We ran r²SCAN+rVV10 on rhombohedral La2SbTe [R-3m, rhombohedral] and found that its states at the Fermi level is 0.45 per eV per atom.